Calculated properties

Compound, Symmetry, Theory, Volume per atom [Å³/atom]
tetragonal ZrPa, No. 123, r²SCAN, 24
orthorhombic Ga6Co6Mg, No. 71, r²SCAN, 13
Sr3Th3PuN8, R-3m, r²SCAN, 19
cubic PbAg7, No. 225, r²SCAN, 19